Calculated properties

Crystal; Space group; Method; Result
scandium aluminate perovskite; -; r2SCAN meta-GGA; "mean Bader basin volume (Sc) 8.2 Å³; mean Bader basin volume (Al) 3.1 Å³; mean Bader basin volume (O) 11.7 Å³"
AlW3V4; Pmmm, No. 47; r2SCAN meta-GGA; "mean Bader basin volume (V) 10.8 Å³; mean Bader basin volume (W) 19.7 Å³; mean Bader basin volume (Al) 12.8 Å³"
MgCaK2Sb2; P-4m2, No. 115; r²SCAN+rVV10; "mean Bader basin volume (K) 25.4 Å³; mean Bader basin volume (Ca) 15.4 Å³; mean Bader basin volume (Mg) 9.4 Å³; mean Bader basin volume (Sb) 66.1 Å³"
Be2SrNa2F8; R-3m, No. 166; r2SCAN meta-GGA; "mean Bader basin volume (Na) 8.5 Å³; mean Bader basin volume (Sr) 16.0 Å³; mean Bader basin volume (Be) 1.3 Å³; mean Bader basin volume (F) 14.1 Å³"
La2Mg3Cu2Al; Cm; r2SCAN meta-GGA; "mean Bader basin volume (La) 26.6 Å³; mean Bader basin volume (Mg) 11.8 Å³; mean Bader basin volume (Cu) 33.0 Å³; mean Bader basin volume (Al) 24.8 Å³"
ZnB2O4; C2/c; r2SCAN meta-GGA; "mean Bader basin volume (Zn) 8.9 Å³; mean Bader basin volume (B) 1.2 Å³; mean Bader basin volume (O) 11.2 Å³"
LaYGa4; I-4m2; r2SCAN meta-GGA; "mean Bader basin volume (La) 23.2 Å³; mean Bader basin volume (Y) 17.7 Å³; mean Bader basin volume (Ga) 23.3 Å³"
TlNaK2F6; Fm-3m, No. 225; r2SCAN meta-GGA; "mean Bader basin volume (K) 21.1 Å³; mean Bader basin volume (Na) 7.3 Å³; mean Bader basin volume (Tl) 14.4 Å³; mean Bader basin volume (F) 16.8 Å³"
Ni4SbAs; Imma, No. 74; r2SCAN meta-GGA; "mean Bader basin volume (Ni) 11.8 Å³; mean Bader basin volume (Sb) 19.2 Å³; mean Bader basin volume (As) 15.4 Å³"
AlV8Nb3; P3m1, No. 156; r2SCAN meta-GGA; "mean Bader basin volume (Nb) 17.2 Å³; mean Bader basin volume (V) 13.9 Å³; mean Bader basin volume (Al) 15.3 Å³"
ScLaC; Pmmn, No. 59; r²SCAN+rVV10; "mean Bader basin volume (La) 35.3 Å³; mean Bader basin volume (Sc) 14.3 Å³; mean Bader basin volume (C) 19.5 Å³"
MgAgZn2; I-4m2; r2SCAN meta-GGA; "mean Bader basin volume (Mg) 5.8 Å³; mean Bader basin volume (Ag) 22.7 Å³; mean Bader basin volume (Zn) 17.8 Å³"
CoHf2Sc; Pnma, No. 62; r2SCAN meta-GGA; "mean Bader basin volume (Sc) 12.4 Å³; mean Bader basin volume (Hf) 21.6 Å³; mean Bader basin volume (Co) 22.7 Å³"
Na3In(PO4)2; C2/m; r2SCAN meta-GGA; "mean Bader basin volume (Na) 8.3 Å³; mean Bader basin volume (In) 11.4 Å³; mean Bader basin volume (P) 2.8 Å³; mean Bader basin volume (O) 15.5 Å³"
V2NiPd8; C2/m; r2SCAN meta-GGA; "mean Bader basin volume (V) 10.0 Å³; mean Bader basin volume (Ni) 11.6 Å³; mean Bader basin volume (Pd) 15.8 Å³"
BiY5Te4; I4/mmm, No. 139; r²SCAN+rVV10; "mean Bader basin volume (Y) 17.3 Å³; mean Bader basin volume (Bi) 43.1 Å³; mean Bader basin volume (Te) 41.0 Å³"
Zr3Mn2Pt; P4/mmm; r2SCAN meta-GGA; "mean Bader basin volume (Zr) 16.0 Å³; mean Bader basin volume (Mn) 19.8 Å³; mean Bader basin volume (Pt) 24.4 Å³"
Au2Pt7Ca3; R-3m, No. 166; r2SCAN meta-GGA; "mean Bader basin volume (Ca) 13.0 Å³; mean Bader basin volume (Pt) 20.9 Å³; mean Bader basin volume (Au) 20.1 Å³"
Ni2NbTeSe2; P21/m, No. 11; r²SCAN+rVV10; "mean Bader basin volume (Ni) 12.3 Å³; mean Bader basin volume (Nb) 13.4 Å³; mean Bader basin volume (Te) 31.6 Å³; mean Bader basin volume (Se) 26.8 Å³"
NiPu2Sb4; P-4m2, No. 115; r²SCAN+rVV10; "mean Bader basin volume (Pu) 21.5 Å³; mean Bader basin volume (Ni) 14.5 Å³; mean Bader basin volume (Sb) 28.8 Å³"
Sc6ZrAl; Cmmm; r2SCAN meta-GGA; "mean Bader basin volume (Sc) 17.1 Å³; mean Bader basin volume (Zr) 42.4 Å³; mean Bader basin volume (Al) 38.2 Å³"
Ni5FeO4(BO3)2; Pmc21; r²SCAN+U; "mean Bader basin volume (Ni) 8.4 Å³; mean Bader basin volume (Fe) 7.5 Å³; mean Bader basin volume (B) 1.5 Å³; mean Bader basin volume (O) 11.4 Å³"
AlNiLa2; R3m, No. 160; r2SCAN meta-GGA; "mean Bader basin volume (La) 27.2 Å³; mean Bader basin volume (Ni) 24.0 Å³; mean Bader basin volume (Al) 19.5 Å³"
VCaO3; C2/c, No. 15; r²SCAN+U; "mean Bader basin volume (Ca) 11.3 Å³; mean Bader basin volume (V) 6.6 Å³; mean Bader basin volume (O) 12.0 Å³"